crystal & symmetry & system & theory & volume per atom [Å³/atom] \\
\hline
Mo2Cr3Fe & R-3m & -1.5% uniaxial strain along [11-20] & PET-OMat-S (machine-learned potential) & 12.8 \\
F12 K2 Mg1 Zn3 & R-3m & - & r2SCAN & 14.8 \\
CaZnCN & P4/nmm & - & SCAN & 12.3 \\
Ag3 Se4 Tl1 V1 & P-43m & - & r2SCAN+rVV10 & 27.8 \\